Computed values

At the HSE06 level, ZrRuCoGe [F-43m] shows an electronic density of states near the Fermi level (within about 0.2 eV) of 0.236 states/eV per atom, a spin polarization near the Fermi level of 99.65 % and a largest local magnetic moment (spin contribution) of 1.519 μB. At the r²SCAN level, MgCuAgAu [F-43m] shows a volume of 15.8 A^3/atom. According to r²SCAN, Gd3BiO7 [Cmcm] has a percentage lattice strain Δa/a at 1% volume dilatation of 0.39, a per cent change in b-axis length for a unit-cell volume change of 1 per cent of 0.32 and a percentage change in lattice constant c for a volume change of 1% of 0.29. At the PBEsol level, Mo2SnPbO8 [P2_1] shows a hole effective mass mh* harmonically averaged over directions of 2.356 m_e, a highest zone-center phonon frequency of the computed cell of 919.3 cm⁻¹ and an energy relative to the composition-weighted average of MoSnO4 and MoPbO4 in their P213 forms of -1.128 meV atom⁻¹. According to r²SCAN, BaYAgF6 [P-31c] has a silver electric field gradient (Vzz) of 2.19 ×10²¹ V/m², an asymmetry parameter η of the Ag EFG tensor of 0.00, a barium electric field gradient (Vzz) of -1.23 ×10²¹ V/m², an asymmetry parameter η of the Ba EFG tensor of 0.00, an absolute value of the nuclear quadrupole coupling constant of barium of 7.02 MHz and a max. NQR freq. (Ba) of 3.51 MHz. According to r²SCAN, Eu3Sb5O12 [I-43m] has a conduction-band density-of-states effective mass of 7.1 m_e, a NC (300 K) of 4.7e+20 cm^-3, an energy of the next same-spin conduction band above the lowest conduction band of 0.00 eV, an energy of the opposite-spin conduction band minimum above the CBM of 3.31 eV, a mh* of 7.3 m_e and a mdh* of 8.3 m_e. At the r2SCAN+U+rVV10 level, CuMnVO4 [Cmcm] shows a bulk modulus of 128 GPa. At the r2SCAN+rVV10 level, Sr2CaSbN [P4/mmm] shows a bulk/shear modulus ratio of 1.20, a longitudinal sound velocity vL of 5.09 km s⁻¹, a transverse acoustic velocity of 3.20 km s⁻¹, a Debye velocity of 3.52 km s⁻¹, a TD of 354 K and a minimum lattice thermal conductivity of 0.73 W/mK.